DFT results

Compound  Symmetry  Theory  Result
Na4Mg2Zn2Sb3As  Fmm2  hybrid DFT (HSE06)  cell volume (48 atoms) 1275 Å³
cadmium diiodide  R3̄m  DFT (LDA)  cell volume (hexagonal axes, Z = 3) 290.4 Å³
B2 RuTi  -  SevenNet-l3i5 (machine-learned potential)  cell volume 29.34 Å³; number of formula units Z 1; volume per atom 14.67 Å³
Pb2SnS2Te  P3m1  DFT-PBE  cell volume (Z = 1) 172.9 Å³
CaGaAlO₄  Imma  DFT (r2SCAN)  cell volume (28 atoms) 314.2 Å³
AlB3N4  P-43m  PET-OMAD-S (machine-learned potential)  cell volume 55.73 Å³; number of atoms in the cell 8; volume per atom 6.966 Å³
Li₃BaSr₂P₃  R32  DFT (r2SCAN)  cell volume (hexagonal axes) 635.1 Å³; number of atoms in the cell 27
SrCa2O3  P-3m1  DFT (r2SCAN)  cell volume 89.22 Å³; number of atoms in the cell 6; volume per atom 14.87 Å³
lead tetraborate  Pmn2₁  rev-vdW-DF2  cell volume 207.4 Å³; number of atoms in the cell 24
MgTiCuIn  P4mm  PET-OMat-S (machine-learned potential)  cell volume (4 atoms) 71.49 Å³; volume per atom 17.87 Å³
Ti₂NbSi  P4₂/n  DFT (r2SCAN)  cell volume 527.0 Å³; number of atoms in the cell 32
Nb₂HSe₄  P6̄m2  DFT (r2SCAN)  cell volume 142.8 Å³; number of atoms in the cell 7
K₂TbNpO₆  Fm3̄m  DFT (r2SCAN)  cell volume (Z = 4) 624.0 Å³
NaTmS₂  R3̄m  DFT (r2SCAN)  cell volume (hexagonal axes) 262.4 Å³; number of formula units Z 3
TiVC₂  R3̄m  DFT-PBE  cell volume (hexagonal axes, Z = 3) 114.2 Å³; volume per atom 9.520 Å³
Th₂SnO₅  P3̄m1  DFT (r2SCAN)  cell volume (16 atoms) 250.4 Å³
W₂SeTe₃  P3m1  rev-vdW-DF2  cell volume 144.9 Å³; number of formula units Z 1
Sb₄SiSe₇S  R3m  MS2  cell volume (hexagonal axes) 1104 Å³; number of formula units Z 3
BaPtGa  P63/mmc  MS2  cell volume 158.3 Å³; number of atoms in the cell 6; volume per atom 26.38 Å³
CoAlGe  P4/nmm  DFT (r2SCAN)  cell volume 84.40 Å³; number of formula units Z 2
BaCo₂Ga₂  Fddd  DFT (r2SCAN)  cell volume (Z = 8) 805.2 Å³
Li₄Ni₃Sn₅O₁₆  P1  r²SCAN+U  cell volume (28 atoms) 305.5 Å³
Zr3Bi2As  Cmcm  HSEsol  cell volume 536.6 Å³; number of atoms in the cell 24
MnFePtCo₉  P3m1  MACE-MPA-0 (machine-learned potential)  cell volume (Z = 1) 139.9 Å³